Ba2 O11 Sc4 Y2 (Amm2)
functional: PBE
density: 5.01 g/cm^3
formation energy ΔE<sub>cp</sub> relative to the most competing phases: 86 meV/atom
cohesive energy per atom: 6.60 eV/atom

FePtO4 (Cmmm)
functional: r2SCAN
density: 8.23 g/cm^3
formation energy ΔE<sub>cp</sub> relative to the most competing phases: 18 meV/atom
cohesive energy per atom: 4.62 eV/atom
N(E<sub>F</sub>): 0.41 per eV per atom

vacancy-ordered double perovskite Cs2PbCl6 (Fm-3m)
functional: PBE
density: 3.56 g/cm^3
cohesive energy per atom: 2.83 eV/atom

Cs7 F11 Mn2 (I4/mmm)
functional: r2SCAN+U
density: 4.72 g/cm^3
formation energy ΔE<sub>cp</sub> relative to the most competing phases: 11 meV/atom

CuAu3 (Pm-3m)
functional: r2SCAN
density: 16.85 g/cm^3
formation energy ΔE<sub>cp</sub> relative to the most competing phases: 6 meV/atom
cohesive energy per atom: 3.56 eV/atom
N(E<sub>F</sub>): 0.27 per eV per atom

TlPd2Te2 (I4/mmm)
functional: PBE
density: 8.57 g/cm^3
formation energy ΔE<sub>cp</sub> relative to the most competing phases: 73 meV/atom
cohesive energy per atom: 3.12 eV/atom
N(E<sub>F</sub>): 0.62 per eV per atom

Cs1 K1 La2 O4 (Pm)
functional: PBEsol
density: 5.42 g/cm^3

Al1 B4 Nb1 (P6/mmm)
functional: r2SCAN
density: 5.10 g/cm^3
cohesive energy per atom: 6.21 eV/atom
N(E<sub>F</sub>): 0.12 per eV per atom

Bi2 I2 Mg1 (P-3m1)
functional: r2SCAN+rVV10
density: 6.26 g/cm^3
formation energy ΔE<sub>cp</sub> relative to the most competing phases: 50 meV/atom
cohesive energy per atom: 2.65 eV/atom

zinc gallate (Pbam)
functional: r2SCAN
density: 5.89 g/cm^3
formation energy ΔE<sub>cp</sub> relative to the most competing phases: 134 meV/atom
cohesive energy per atom: 4.52 eV/atom
expt.: ZnGa2O4 (Fd-3m): density = 6.1544 g/cm³

Tc3 Zr1 (Fm-3m)
functional: PBEsol
density: 10.32 g/cm^3
N(E<sub>F</sub>): 1.18 per eV per atom

hexagonal lanthanum(III) chloride
functional: r2SCAN+rVV10
density: 3.87 g/cm^3
formation energy ΔE<sub>cp</sub> relative to the most competing phases: -456 meV/atom
cohesive energy per atom: 4.91 eV/atom
expt.: density = 3.86 g/cm³ (single crystal), cohesive energy = 4.84 eV per atom (heats of formation)

MgZrO3 (R3c)
functional: r2SCAN
density: 4.73 g/cm^3
formation energy ΔE<sub>cp</sub> relative to the most competing phases: 48 meV/atom
cohesive energy per atom: 6.57 eV/atom

dichlorophosphazene (Pna2<sub>1</sub>)
functional: rev-vdW-DF2
density: 2.21 g/cm^3
formation energy ΔE<sub>cp</sub> relative to the most competing phases: 15 meV/atom
expt.: density = 2.22 g/cm³ (poly(phosphonitrile chloride), orthorhombic, crystal density)

In2 Li1 Pt1 (Cmcm)
functional: r2SCAN
density: 8.81 g/cm^3
cohesive energy per atom: 3.56 eV/atom
N(E<sub>F</sub>): 0.316 per eV per atom

Bi2 Br1 F7 (Imm2)
functional: r2SCAN+rVV10
density: 6.99 g/cm^3
formation energy ΔE<sub>cp</sub> relative to the most competing phases: 103 meV/atom
cohesive energy per atom: 3.44 eV/atom

NaLiHgS2 (P3m1)
functional: r2SCAN
density: 4.74 g/cm^3
formation energy ΔE<sub>cp</sub> relative to the most competing phases: 6 meV/atom
cohesive energy per atom: 2.76 eV/atom

Ag1 Cd3 Pd2 (P4/mmm)
functional: r2SCAN
density: 10.37 g/cm^3
formation energy ΔE<sub>cp</sub> relative to the most competing phases: 3 meV/atom
cohesive energy per atom: 2.70 eV/atom
N(E<sub>F</sub>): 0.33 per eV per atom

NaSnP (P63mc)
functional: rev-vdW-DF2
density: 3.74 g/cm^3

Li10 Pd3 Si2 (Cm)
functional: r2SCAN+rVV10
density: 3.47 g/cm^3
formation energy ΔE<sub>cp</sub> relative to the most competing phases: 14 meV/atom
cohesive energy per atom: 2.96 eV/atom
N(E<sub>F</sub>): 0.28 per eV per atom

lithium antimonide (Fm-3m)
functional: r2SCAN+rVV10
density: 3.41 g/cm^3
formation energy ΔE<sub>cp</sub> relative to the most competing phases: -76 meV/atom
cohesive energy per atom: 2.64 eV/atom
expt.: density = 3.29 g/cm³ (β)

Ca4 In2 Te5 (R-3m)
functional: r2SCAN
density: 4.77 g/cm^3
formation energy ΔE<sub>cp</sub> relative to the most competing phases: 27 meV/atom
cohesive energy per atom: 3.69 eV/atom

rock-salt lead(II) sulfide, (001) biaxial strain, ε = +3%
functional: r2SCAN
density: 7.077 g/cm^3
mean NN distance: 2.965 Å
shortest Pb nearest-neighbour distance: 2.965 Å
maximum distance from Pb to its first-shell neighbors: 3.077 Å
strain perpendicular to the (001) plane: -0.751 %
expt.: unstrained PbS (rock salt, Fm-3m): density = 7.6 g/cm³ (300 K)

rock-salt BaTe (Fm-3m), +1% biaxial strain in the (001) plane
functional: PBEsol
density: 5.155 g/cm^3
mean NN distance: 3.466 Å
shortest Ba nearest-neighbour distance: 3.466 Å
maximum distance from Ba to its first-shell neighbors: 3.509 Å
strain perpendicular to the (001) plane: -0.220 %
expt.: unstrained BaTe (Fm-3m): density = 5.13 g/cm³ (298 K)

Au1 P1 Si1 (P6<sub>3</sub>mc)
functional: r2SCAN+rVV10
density: 7.07 g/cm^3
formation energy ΔE<sub>cp</sub> relative to the most competing phases: -89 meV/atom
cohesive energy per atom: 4.26 eV/atom

Pb1 Th1 (P6<sub>3</sub>/mmc)
functional: r2SCAN
density: 10.72 g/cm^3
cohesive energy per atom: 4.78 eV/atom
N(E<sub>F</sub>): 0.337 per eV per atom
expt.: Pb1 Th1 (tetragonal, related to α-ThSi2, I41/amd): density = 12.51 g/cm³ (X-ray density, X-ray powder diffraction)

MgZr3Nb5 (I4mm)
functional: r2SCAN
density: 6.93 g/cm^3
formation energy ΔE<sub>cp</sub> relative to the most competing phases: 38 meV/atom
cohesive energy per atom: 5.62 eV/atom
N(E<sub>F</sub>): 1.26 per eV per atom

NpMn2 (Fd-3m)
functional: r2SCAN
density: 11.14 g/cm^3
formation energy ΔE<sub>cp</sub> relative to the most competing phases: 41 meV/atom
cohesive energy per atom: 3.63 eV/atom
N(E<sub>F</sub>): 1.01 per eV per atom

sodium thioarsenate (P-42<sub>1</sub>c)
functional: r2SCAN
density: 2.57 g/cm^3
formation energy ΔE<sub>cp</sub> relative to the most competing phases: -31 meV/atom
cohesive energy per atom: 3.17 eV/atom

TlSnF3 (R3m)
functional: r2SCAN
density: 6.08 g/cm^3
formation energy ΔE<sub>cp</sub> relative to the most competing phases: 62 meV/atom
cohesive energy per atom: 3.77 eV/atom

Bi1 Na3 O6 Zn2 (C2/m)
functional: r2SCAN
density: 6.04 g/cm^3
formation energy ΔE<sub>cp</sub> relative to the most competing phases: 2 meV/atom
cohesive energy per atom: 3.69 eV/atom

LiSr2Be2N3 (Immm)
functional: r2SCAN+rVV10
density: 3.45 g/cm^3
formation energy ΔE<sub>cp</sub> relative to the most competing phases: 98 meV/atom
cohesive energy per atom: 4.40 eV/atom